{"formula": "S2Se3TeZr3", "sg": "Cm", "case": "2D sheet, 1 ML", "xc": "LDA", "valence band maximum below the vacuum level [eV]": 5.40}